Computed values

Mg4TiN4(111) in No. 2 by DFT-r2SCAN => surface energy σ 1.62 J m⁻²
SrAuAl4 in No. 63 by DFT-r2SCAN => spin polarization P of the electric current (P < 0 for minority spin) 0.00 %, smallest unscreened plasma frequency for any polarisation direction 3.43 eV, intraband plasma frequency maximised over crystal directions 5.55 eV, ρ0λ 18.5 10⁻¹⁶ Ω m², ρ0λ along the optimal transport axis 14.4 10⁻¹⁶ Ω m², resistivity times electron mean free path along the axis where the product is largest 32.6 10⁻¹⁶ Ω m²
Ca3Mg3N4 in No. 5 by r2SCAN+D4 (remark: doubtful) => static dielectric constant κ 19.2
ordered CuGa0.75Al0.25Se2 in No. 1, neutral Se monovacancy (site 7 of 8), 32-atom cell, from the pure elements by DFT-r2SCAN (remark: doubtful: it includes the strain energy of another functional's geometry) => formation enthalpy 3.13 eV